{"compound": "ScOsO₄ (scandium osmium oxide)", "space_group": "P4̄2₁m", "method": "DFT-r2SCAN", "magnetization M [μ_B/atom]": 0.0}
{"compound": "Ba₂Cl₅ (barium chloride)", "space_group": "Ibam", "method": "DFT-PBEsol", "minimum optical phonon frequency ω_min at the Γ point (imaginary modes negative) [cm-1]": 57.78}
{"compound": "RbNa₆BiO₆ (rubidium sodium bismuth oxide)", "space_group": "R3̄m", "method": "DFT-r2SCAN", "energy spacing of the two uppermost valence bands [eV]": 0.00}
{"compound": "YPt2In5", "space_group": "Immm", "method": "DFT-r2SCAN", "EFG Vzz (Y) [×10²¹ V/m²]": 14.5, "(Vxx − Vyy)/Vzz at the Y site": 0.15}
{"compound": "intermetallic Ca₂Ir₂GaSn₃", "space_group": "Cm", "method": "DFT-r2SCAN", "C44 [GPa]": 75.2, "C55 [GPa]": 44.2, "C66 [GPa]": 35.8, "C15 [GPa]": -2.7, "C25 [GPa]": 0.4, "C35 [GPa]": -1.7}
{"compound": "intermetallic MoCrCo₂", "space_group": "P4/mmm", "method": "DFT-r2SCAN", "shear modulus of elasticity [GPa]": 103, "tensile modulus [GPa]": 257, "ν": 0.25, "density ρ [g/cc]": 9.00, "modulus of hydrostatic compression [GPa]": 166, "elastic anisotropy (universal index)": 1.2}
{"compound": "CaB4O7", "space_group": "Pmn21", "system": "Li on Ca's site", "method": "r2SCAN with HSE06 band edges", "remark": "further charges may be stable", "zero-phonon energy for electron capture at a centre of charge 0 [eV]": 6.93, "reorganization energy for electron capture by the q = 0 defect [eV]": 1.48, "average phonon energy ⟨ħω⟩ for electron trapping at a defect of charge 0 [meV]": 115, "lower limit on the Huang–Rhys factor for electron capture by a center of charge 0": 12.9, "classical barrier for nonradiative electron capture in the 0 charge state [eV]": 5.00, "emission maximum assuming radiative electron capture by a center of charge 0 [eV]": 5.45}
{"compound": "Ba₃VO₅ (barium vanadium oxide)", "space_group": "I4/mcm", "method": "PBEsol+U", "remark": "has imaginary modes; without LO-TO splitting", "highest phonon wavenumber at q = 0 (without LO–TO splitting) [cm-1]": 756}
{"compound": "Ta₃B₂ (tantalum boride)", "space_group": "P4/mbm", "method": "DFT-r2SCAN", "interband ε2 at 0.5 eV": 33, "interband ε2 at 0.75 eV": 33, "interband ε2 at 1 eV": 30, "interband ε2 at 1.25 eV": 29, "interband ε2 at 1.5 eV": 25, "interband ε2 at 2 eV": 22}
{"compound": "intermetallic Nb₆RhPd (100) surface", "space_group": "Pm3̄", "method": "DFT-r2SCAN", "surface energy γ [J/m2]": 2.5}
{"compound": "Na₂CaZn₂Se₄ (sodium calcium zinc selenide)", "space_group": "C2/m", "method": "r2SCAN+rVV10", "electron effective mass mn* (density of states) [m_e]": 0.23, "effective DOS Nc (T = 300 K) [cm⁻³]": 2.7e+18, "gap to the next-higher conduction band [eV]": 0.41, "hole effective mass [m_e]": 0.72, "hole DOS mass mdh [m_e]": 2.5, "Nv at 300 K [cm⁻³]": 9.8e+19}
{"compound": "Ba₂Co(SeO₃)₂Cl₂", "space_group": "Pnnm", "method": "r2SCAN+U", "magnetization M [μ_B/atom]": 0.0}